First-principles data

crystal & space group & theory & resistivity ρa at T = 300 K [μΩ·cm] & c-axis resistivity at 300 K [μΩ·cm] \\
\hline
PrPdCd & P-62m, #189 & r2SCAN & 66 & 35 \\
MoAl5 & P6_322, #182 & r2SCAN & 11 & 15 \\
Pd5ZnP & P4/mmm, #123 & r2SCAN & 13 & 11 \\
Sc4RuZnGa2 & R-3m, #166 & r2SCAN & 37 & 39 \\